First-principles data

Within r2SCAN meta-GGA, Sr2ScCuO6 [Fm-3m] is found to have a volume of the unit cell (Z = 4) of 482.7 Å³.

CsCl-type HfRh was studied in AM05, where its unit cell volume equals 33.58 Å³, its number of formula units Z equals 1 and its volume per atom equals 16.79 Å³.

Within revPBE+D3, GdScS3 [Pnma] is found to have a unit cell volume (Z = 4) of 409.8 Å³.

Within AM05, PdIn [R-3m] is found to have a cell volume V (hexagonal axes) of 103.8 Å³ and a number of formula units Z of 3.

Within r²SCAN-L, PtCu [Pm-3m] is found to have a volume of the conventional unit cell (Z = 1) of 27.48 Å³ and a volume per atom of 13.74 Å³.

Within r2SCAN meta-GGA, RuCo4Si10 [C2/m] is found to have a conventional cell volume (30 atoms) of 386.5 Å³.

NdCuSi [P4/nmm] was studied in DFT (PBEsol), where its unit cell volume (6 atoms) equals 111.4 Å³.

Within PBE+D3(BJ), CdTe5 [Pmna] is found to have a unit cell volume of 370.1 Å³ and a number of formula units Z of 2.

Zr3Co4Sn [Im-3m] was studied in r2SCAN meta-GGA, where its unit cell volume equals 257.1 Å³, its number of atoms in the cell equals 16 and its volume per atom equals 16.07 Å³.

Na2Mg2AsSb [P4mm] was studied in optPBE-vdW, where its cell volume equals 153.2 Å³ and its number of formula units Z equals 1.

Within BEEF-vdW, ditantalum pentoxide [Pmmn] is found to have a unit-cell volume of 199.6 Å³ and a number of atoms in the cell of 14.

Within PBE+U, Sr2CoAl3O8 [P21] is found to have a conventional cell volume of 405.4 Å³ and a number of atoms in the cell of 28.

Within r2SCAN meta-GGA, ZrPtAl [P-62m] is found to have a cell volume of 159.6 Å³ and a number of atoms in the cell of 9.

MoSTe [R3m] was studied in SevenNet-l3i5+D3(BJ) (machine-learned potential), where its volume of the conventional unit cell (hexagonal axes) equals 182.4 Å³, its number of atoms in the cell equals 9 and its volume per atom equals 20.27 Å³.

Within r²SCAN+rVV10, YH2Br [P-3m1] is found to have a unit-cell volume (8 atoms) of 125.0 Å³.

Within r²SCAN+U+rVV10, W2MoO7 [P21/c] is found to have a unit cell volume of 468.4 Å³ and a number of atoms in the cell of 40.